Calculated properties

r2SCAN predicts that RuIrP (F-43m) has an average volume per atom of 14 A^3/atom. r2SCAN+rVV10 predicts that CaCu5-type YNi5 has a maximum on-site magnetic moment of 0.51 μ_B, a μ_0M_s of 0.28 T, an abs(P(EF)) of 51 % and a magnetic energy difference ΔE = E_other − EFM (lowest-energy other order) of 27 meV per magnetic atom.